kagome FeSn (P6/mmm) by r²SCAN, with independent particles => film's extinction coefficient k at 248 nm 2.39, film's refractive index n at 248 nm 2.55
Ti₂MgN₃ (P3̄m1, trigonal) by r²SCAN, with independent particles => film's extinction coefficient k at 248 nm 1.52, film's refractive index n at 248 nm 2.79
MoSc₃O₆ (R3̄, rhombohedral) by r²SCAN+U with the gap of HSE06, with independent particles => film's extinction coefficient k at 248 nm 0.16, film's refractive index n at 248 nm 2.46